{"formula": "NaY(IO3)4", "sg": "Cc", "xc": "HSE06", "calculated direct band gap [eV]": 4.64, "calculated E_gap with SO coupling [eV]": 4.56, "calculated spin-orbit-corrected direct band-gap energy [eV]": 4.59}
{"formula": "GaZnON", "sg": "Pmc2_1", "xc": "HSE06", "calculated direct band gap [eV]": 1.82}
{"formula": "K2Pd3Te4", "sg": "Fmmm", "xc": "HSE06", "calculated direct band gap [eV]": 0.90, "calculated E_gap with SO coupling [eV]": 0.58, "calculated spin-orbit-corrected direct band-gap energy [eV]": 0.88}
{"formula": "C12H30N8O6Pt", "sg": "P-1", "xc": "HSE06", "calculated direct band gap [eV]": 3.73, "calculated E_gap with SO coupling [eV]": 3.54, "calculated spin-orbit-corrected direct band-gap energy [eV]": 3.65}
{"formula": "K3NpP2O8", "sg": "P2_1/m", "xc": "r²SCAN", "calculated direct band gap [eV]": 1.99, "calculated E_gap with SO coupling [eV]": 1.80}
{"formula": "ZrTm2Rb2S6", "sg": "C2/m", "xc": "HSE06", "remark": "4f levels left out", "calculated direct band gap [eV]": 3.17}
{"formula": "InY2Cl7", "sg": "Pnma", "xc": "r2SCAN+rVV10", "calculated direct band gap [eV]": 4.15}
{"formula": "C6H15Cl2N", "sg": "P-1", "xc": "HSE06", "calculated direct band gap [eV]": 6.09, "calculated E_gap with SO coupling [eV]": 6.07}
{"formula": "SrMoON2", "sg": "Pmc21", "xc": "HSE06", "calculated direct band gap [eV]": 1.77, "calculated E_gap with SO coupling [eV]": 1.41}
{"formula": "orthorhombic cesium lead tribromide", "xc": "r2SCAN0", "calculated direct band gap [eV]": 3.58}
{"formula": "TiCdRbCl6", "sg": "Cc", "xc": "HSE06", "calculated direct band gap [eV]": 2.73}
{"formula": "NbVO4", "sg": "I41md", "xc": "HSE06", "calculated direct band gap [eV]": 2.44}
{"formula": "Na3SbBO7P", "sg": "P2_1/m", "xc": "r²SCAN", "calculated direct band gap [eV]": 4.47, "calculated E_gap with SO coupling [eV]": 4.04}
{"formula": "MnTlLi2Br6", "sg": "R-3", "xc": "HSE06", "calculated direct band gap [eV]": 1.56, "calculated E_gap with SO coupling [eV]": 1.38}
{"formula": "Sn2AgKCl6", "sg": "P1", "xc": "HSE06", "calculated direct band gap [eV]": 3.77, "calculated E_gap with SO coupling [eV]": 3.66, "calculated spin-orbit-corrected direct band-gap energy [eV]": 3.71}
{"formula": "AlNiF5", "sg": "Immm", "xc": "HSE06", "calculated direct band gap [eV]": 5.95}
{"formula": "Sr2LuTaO6", "sg": "P21/c", "xc": "HSE06", "calculated direct band gap [eV]": 5.49, "calculated E_gap with SO coupling [eV]": 5.37, "calculated spin-orbit-corrected direct band-gap energy [eV]": 5.37}
{"formula": "Sr2RhO4 (distrontium rhodate)", "sg": "I4_1/acd", "xc": "HSE06", "calculated direct band gap [eV]": 1.35}
{"formula": "Mn2O5P", "sg": "Pnma", "xc": "HSE06", "calculated direct band gap [eV]": 2.54}
{"formula": "PuTbBaO6", "sg": "P-31c", "xc": "HSE06", "remark": "4f levels left out", "calculated direct band gap [eV]": 3.28}
{"formula": "FeMgLu2O6", "sg": "P-1", "xc": "r2SCAN+U", "calculated direct band gap [eV]": 1.04}
{"formula": "Ca6As2PN", "sg": "P2_1/c", "xc": "HSE06", "calculated direct band gap [eV]": 1.88, "calculated E_gap with SO coupling [eV]": 1.87}
{"formula": "MoBr3 (molybdenum(III) bromide)", "sg": "P6_3/mcm", "xc": "HSE06", "calculated direct band gap [eV]": 3.18}
{"formula": "ThSm2S5", "sg": "Pnma", "xc": "HSE06", "remark": "4f levels left out", "calculated direct band gap [eV]": 2.30, "calculated E_gap with SO coupling [eV]": 2.21, "calculated spin-orbit-corrected direct band-gap energy [eV]": 2.21}